DFT results

| formula | space group | case | method | 50% thermal conductivity accumulation frequency at 100 nm grain size [cm^-1] | 90% thermal conductivity accumulation frequency at 100 nm grain size [cm^-1] |
|---|---|---|---|---|---|
| InSbSe | Pm | absolute temperature 600 K | r²SCAN+rVV10 | 36 | 73 |
| Au2CaF8 | P4/mcc | absolute temperature 300 K | r²SCAN | 38 | 216 |
| AlCo2O4 | Imma | absolute temperature 300 K | r²SCAN+U | 141 | 339 |
| SnCoMnTi | F-43m | absolute temperature 300 K | r²SCAN | 61 | 155 |
| beryllium polyphosphate | P21/c | absolute temperature 300 K | r²SCAN | 126 | 444 |
| HoMoB4 | Pbam | at 300 K | r²SCAN | 108 | 397 |
| Mg3HgS4 | P-43m | at 300 K | r²SCAN | 105 | 176 |
| GdCu2O4 | C2/c | at 600 K | r²SCAN | 75 | 237 |
| LaCuMgSe3 | P21/m | at 300 K | r²SCAN | 49 | 138 |
| NbCoSr4O8 | Cmmm | absolute temperature 300 K | r²SCAN+U | 93 | 375 |
| LaFeAsO | P4/nmm | at 300 K | r²SCAN | 83 | 344 |
| In2GeSe | I-42d | at 600 K | r²SCAN+rVV10 | 39 | 92 |
| WAlScO6 | P-31c | absolute temperature 600 K | r²SCAN | 81 | 264 |
| AlMgLa3S7 | P63 | absolute temperature 600 K | r²SCAN | 41 | 154 |
| In2TeSe2 | I41md | absolute temperature 600 K | r²SCAN+rVV10 | 22 | 106 |
| IrPtZnO6 | P-31c | absolute temperature 300 K | r²SCAN | 80 | 255 |
| rhombohedral dichromium trisulfide | - | absolute temperature 300 K | r²SCAN | 96 | 187 |
| GaLa3OS5 | Pnma | absolute temperature 600 K | r²SCAN | 48 | 146 |
| layered perovskite Ta2SrLi2O7 | Cmcm | absolute temperature 300 K | r²SCAN | 89 | 348 |
| KLa2TaO6 | C2/m | at 600 K | r²SCAN | 56 | 259 |
| AuLaTe2 | Pbcm | absolute temperature 300 K | r²SCAN+rVV10 | 35 | 98 |
| wurtzite AlSb | P63mc | at 600 K | r²SCAN+rVV10 | 72 | 115 |
| La2CaS2F4 | I4/mmm | absolute temperature 600 K | r²SCAN | 77 | 209 |
| InLuBa2Se5 | Cmc21 | absolute temperature 300 K | r²SCAN+rVV10 | 43 | 106 |
| CoGa(BO3)2 | R-3 | at 600 K | r²SCAN+U | 143 | 351 |
| pyrite-type palladium difluoride | - | absolute temperature 300 K | r²SCAN | 85 | 166 |
| Ce3CuGeS7 | P63 | at 600 K | r²SCAN | 42 | 93 |
| GdKGeS4 | P21 | absolute temperature 300 K | r²SCAN+rVV10 | 39 | 128 |
| Naples yellow | Ima2 | absolute temperature 600 K | r²SCAN | 103 | 563 |
| gamma-manganese(IV) oxide | C2/m | absolute temperature 300 K | r²SCAN+U | 181 | 332 |
| ScLa2SbO7 | Imma | absolute temperature 300 K | r²SCAN | 79 | 284 |
| SnCa2O2S2 | C2/m | absolute temperature 300 K | r²SCAN | 82 | 259 |